Calculated properties

compound	space group	method	result
trigonal Sr2CaO3	P-3m1	SevenNet-0 (machine-learned potential)	unit cell volume 98.73 Å³; number of formula units Z 1; volume per atom 16.45 Å³
hexagonal CaCo2MnO6	P-6c2	r2SCAN	unit-cell volume 225.6 Å³; number of formula units Z 2
cubic Laves phase GdIr2	-	vdW-DF2	conventional cell volume 477.8 Å³; number of atoms in the cell 24; volume per atom 19.91 Å³
trigonal CoPdNi	P3m1	SevenNet-0 (machine-learned potential)	cell volume 37.94 Å³; number of formula units Z 1
tetragonal SrMg2Al2	I4/mmm	PBEsol	unit cell volume 248.7 Å³; number of atoms in the cell 10
hexagonal RbAlF4	P-62m	r2SCAN	unit cell volume (18 atoms) 262.3 Å³; volume per atom 14.57 Å³
orthorhombic BeP2S6	Fdd2	r2SCAN	volume of the conventional unit cell 1519 Å³; number of formula units Z 8
monoclinic Sr3La4O9	Cc	HSE06	cell volume (Z = 4) 1041 Å³
tetragonal Ta3Mo	P4/nmm	r2SCAN+SOC	unit cell volume 138.6 Å³; number of atoms in the cell 8
orthorhombic Lu12Ni5Al2	Imm2	r2SCAN	unit cell volume (Z = 2) 844.7 Å³; volume per atom 22.23 Å³
hexagonal Ba3Ta2O3S4	P63	CHGNet 0.3.0 (machine-learned potential)	cell volume 579.0 Å³; number of formula units Z 2; volume per atom 24.12 Å³
trigonal Ti8Al4CN3	P-3m1	r2SCAN	unit-cell volume (Z = 1) 212.0 Å³